{"compound": "rhombohedral BiFeO3", "space_group": "R3c", "method": "HSE06 with independent particles", "Abbe value based on the HSE06 electronic structure": 15.0, "HSE06 high-frequency dielectric constant in the independent-particle approximation": 5.73, "HSE06 absorption coefficient at 193 nm [per μm]": 89.09}